DFT results

Within r²SCAN+D3(BJ), TiPt2Se6 (C2/m) is found to have a volume of the unit cell (Z = 2) of 400.4 Å³. Within DFT-HSE06, ordered CuBTe1.5S0.5 (C2, No. 5) is found to have a cell volume (16 atoms) of 313.3 Å³. PbThF8 (Pc, No. 7) was studied in r²SCAN+rVV10, where its cell volume (Z = 2) equals 273.6 Å³. Within DFT (LDA), SrTiN2 (P4/nmm, No. 129) is found to have a cell volume (8 atoms) of 110.4 Å³. Within DFT-PBE, In3AlN4 (Pm, No. 6) is found to have a conventional cell volume of 116.7 Å³, a number of formula units Z of 1 and a volume per atom of 14.59 Å³. BaMnCoP2 (I-4m2, No. 119) was studied in DFT-HSE06, where its unit cell volume equals 175.8 Å³ and its number of formula units Z equals 2. dizirconium silicide (Zr2Si) (I4/mmm, No. 139) was studied in DFT-r2SCAN, where its cell volume V (Z = 4) equals 234.0 Å³. Zr2FeAl3 (P6_3/mmc, No. 194) was studied in DFT-r2SCAN (remark: not the ground state; doubtful), where its volume of the conventional unit cell (Z = 2) equals 203.1 Å³. Te2S7 (C2) was studied in r²SCAN+rVV10, where its cell volume V (18 atoms) equals 494.1 Å³. Within DFT-r2SCAN, YTiGe (P4/nmm, No. 129) is found to have a cell volume (Z = 2) of 126.0 Å³ and a volume per atom of 21.00 Å³. Within DFT-r2SCAN, TiPtZn2 (Fm-3m, No. 225) is found to have a cell volume V (Z = 4) of 229.6 Å³ and a volume per atom of 14.35 Å³. Within DFT-PBEsol, Ga7P3Bi2Sb2 (R3m, No. 160) is found to have a unit-cell volume (hexagonal axes, Z = 3) of 1075 Å³ and a volume per atom of 25.59 Å³.